Simulation summary

According to r²SCAN with HSE06 band edges, a calcium vacancy in Ca5Ge3O11 [#2] (on the 2i (0.0, 0.03, 0.24) site) has a number of singly occupied orbitals in the +3 charge state of 1, a number of singly occupied orbitals in the +2 charge state of 2, a number of singly occupied orbitals in the -1 charge state of 1 and a number of singly occupied orbitals in the -2 charge state of 0.00.
According to r²SCAN with HSE06 band edges, oxygen-site carbon in GeO5Sr3 [#130] (16g site at (0.08, 0.66, 0.4)) has a number of singly occupied orbitals in the +4 charge state of 0.00, a number of singly occupied orbitals in the +2 charge state of 0.00, a number of singly occupied orbitals in the +1 charge state of 1, a number of singly occupied orbitals in the 0 charge state of 0.00, a number of singly occupied orbitals in the -1 charge state of 1 and a number of singly occupied orbitals in the -2 charge state of 0.00.
At the r²SCAN with HSE06 band edges level, an iodine vacancy in HILi2O [#62] shows a number of singly occupied orbitals in the +1 charge state of 0.00, a number of singly occupied orbitals in the 0 charge state of 1 and a number of singly occupied orbitals in the -1 charge state of 0.00.
At the r²SCAN+rVV10 with HSE06 band edges level, sulfur-site fluorine in Br2LaS2Sb [#14] (4e Wyckoff site, (x, y, z) = (0.16, 0.07, 0.81)) shows a number of singly occupied orbitals in the +1 charge state of 0.00 and a number of singly occupied orbitals in the 0 charge state of 1.
According to r²SCAN with HSE06 band edges, boron on the phosphorus site in wurtzite boron monophosphide [#186] (remark: further charges may be stable) has a number of singly occupied orbitals in the -1 charge state of 1 and a number of singly occupied orbitals in the -2 charge state of 0.00.
At the r²SCAN with HSE06 band edges level, interstitial B in MgB2C2 [Cmce] (remark: further charges may be stable) shows a number of singly occupied orbitals in the +3 charge state of 0.00, a number of singly occupied orbitals in the +2 charge state of 1, a number of singly occupied orbitals in the +1 charge state of 0.00 and a number of singly occupied orbitals in the 0 charge state of 1.
According to r²SCAN with HSE06 band edges, strontium-site lanthanum in GeLi2S4Sr [#121] (remark: further charges may be stable) has a number of singly occupied orbitals in the +1 charge state of 0.00 and a number of singly occupied orbitals in the 0 charge state of 1.
According to r²SCAN+rVV10 with HSE06 band edges, oxygen-site fluorine in C15H12Br2N2O3 [#9] (4a (0.22, 0.09, 0.71)) has a number of singly occupied orbitals in the +1 charge state of 0.00 and a number of singly occupied orbitals in the 0 charge state of 1.
At the r²SCAN with HSE06 band edges level, sulfur-site nitrogen in LaS2 (lanthanum disulphide) [#62] (Wyckoff position 4c at (0.1, 0.25, 0.66)) shows a number of singly occupied orbitals in the +1 charge state of 0.00, a number of singly occupied orbitals in the 0 charge state of 1 and a number of singly occupied orbitals in the -1 charge state of 0.00.
At the r²SCAN with HSE06 band edges level, oxygen-site nitrogen in FNaO4PY [#12] (Wyckoff position 8j (0.19, 0.32, 0.65)) shows a number of singly occupied orbitals in the +2 charge state of 1, a number of singly occupied orbitals in the +1 charge state of 0.00, a number of singly occupied orbitals in the 0 charge state of 1 and a number of singly occupied orbitals in the -1 charge state of 0.00.
At the r²SCAN with HSE06 band edges level, an indium vacancy in InO3Si [#162] shows a number of singly occupied orbitals in the +2 charge state of 1, a number of singly occupied orbitals in the +1 charge state of 0.00, a number of singly occupied orbitals in the 0 charge state of 1, a number of singly occupied orbitals in the -1 charge state of 0.00, a number of singly occupied orbitals in the -2 charge state of 1 and a number of singly occupied orbitals in the -3 charge state of 0.00.
At the r²SCAN with HSE06 band edges level, Au on Si's site in zinc-blende GeSi [F-43m] (remark: further charges may be stable) shows a number of singly occupied orbitals in the 0 charge state of 1 and a number of singly occupied orbitals in the -1 charge state of 0.00.
At the r²SCAN with HSE06 band edges level, Cr on Cu's site in Cu3PSe3S [Cm] (site 4b at 0.02 0.26 0.53) shows a number of singly occupied orbitals in the +1 charge state of 4 and a number of singly occupied orbitals in the 0 charge state of 5.
At the r²SCAN+rVV10 with HSE06 band edges level, magnesium-site lithium in CdMg2Se3 [#9] (4a (0, 0.08, 0)) shows a number of singly occupied orbitals in the +1 charge state of 0.00, a number of singly occupied orbitals in the 0 charge state of 1 and a number of singly occupied orbitals in the -1 charge state of 0.00.
According to r²SCAN with HSE06 band edges, copper-site magnesium in AgCu3O2 [#166] (remark: further charges may be stable) has a number of singly occupied orbitals in the +1 charge state of 0.00 and a number of singly occupied orbitals in the 0 charge state of 1.
According to r²SCAN with HSE06 band edges, indium on the copper site in CuInS3Sr [#11] has a number of singly occupied orbitals in the +2 charge state of 0.00, a number of singly occupied orbitals in the +1 charge state of 1 and a number of singly occupied orbitals in the 0 charge state of 0.00.